First-principles data

Calculations on amorphous Ti61Nb39 oxide with r²SCAN+rVV10 (remark: a learned potential made the glass) yield a volumetric mass density of 4.191 g/cm^3, a Young's modulus of 95.292 GPa, an average cation coordination number of 5.624, a mean nearest-neighbour bond distance of 1.942 Å and a formation energy of -3.098 eV per atom.
Calculations on C14H14F2N2OZn in No. 2 with rMS-RPBEl yield a calculated band-gap energy of 2.13 eV.
Calculations on Ac2HgIn in Pmma with r2SCAN yield an average formation energy E_f for a vacancy set of 0.78 eV.
With r²SCAN+rVV10 with HSE06 band edges, we obtain for an Ag(110) (Fm-3m) contact on ZnGa2O4(110) (Fd-3m), lattice match 2 (remark: this method failed a lab check: a barrier's change between two metals on one substrate) an n-type Schottky barrier height of 0.749 eV and a p-type Schottky barrier height of 3.67 eV.